r²SCAN predicts that InPtSr in P-62m, No. 189 has a 5d orbital population per Pt atom (occupied states) of 9.3, a normalized first moment of the occupied Pt 5d projected density of states about E_F of -2.94 eV, a 5s orbital population per In atom (occupied states) of 1.4, a normalized first moment of the occupied In 5s projected density of states about E_F of -5.43 eV, a 5p orbital population per In atom (occupied states) of 2.3 and a normalized first moment of the occupied In 5p projected density of states about E_F of -2.60 eV.
r2SCAN+rVV10 predicts that C16H14N4O3S in P-1 has a 2p orbital population per N atom (occupied states) of 3.1, a N 2p-band center vs. VBM (occupied states) of -5.58 eV, a 3p orbital population per S atom (occupied states) of 3.9 and a S 3p-band center vs. VBM (occupied states) of -3.62 eV.